Computed values

| crystal | space group | method | result |
|---|---|---|---|
| intermetallic Hf3Nb4 | Fmm2 | PET-OMat-S (machine-learned potential) | volume of the conventional unit cell (28 atoms) 557.5 Å³ |
| Sc2Sn3 | Fdd2 | r2SCAN meta-GGA | conventional cell volume 930.0 Å³; number of atoms in the cell 40 |